{"formula": "cubic Cr3Ni", "sg": "Pm-3n, #223", "xc": "r2SCAN meta-GGA", "cell volume [Å³]": 87.98, "number of atoms in the cell": 8}
{"formula": "orthorhombic SnGaH5", "sg": "Immm, #71", "xc": "DFT (PBEsol)", "unit cell volume (14 atoms) [Å³]": 165.9}
{"formula": "wurtzite CdTe", "sg": "P63mc", "xc": "PET-OMAD-S (machine-learned potential)", "unit cell volume (4 atoms) [Å³]": 137.1}
{"formula": "monoclinic La5Lu3Hf8O28", "sg": "Pm, #6", "xc": "r2SCANh", "cell volume (Z = 1) [Å³]": 587.4}
{"formula": "La2FeN2", "sg": "I4/mmm", "xc": "r2SCAN meta-GGA", "unit-cell volume [Å³]": 176.1, "number of formula units Z": 2}
{"formula": "trigonal Ni4Au5Sn3", "sg": "P3m1, #156", "xc": "DFT (PBEsol)", "unit-cell volume (Z = 1) [Å³]": 191.7}
{"formula": "cubic Cd8Te6SeS", "sg": "F-43m, #216", "xc": "LAK", "cell volume V [Å³]": 2249, "number of formula units Z": 4}
{"formula": "Sc6GeTe3Se2", "sg": "C2/m", "xc": "DFT (PBEsol)", "cell volume (24 atoms) [Å³]": 531.0}